Calculated properties

Formula, Space group, Theory, Unit cell volume (Z = 1) [Å³]
Ac2SeSCl2, "P-4m2, #115", DFT-r2SCAN, 182.5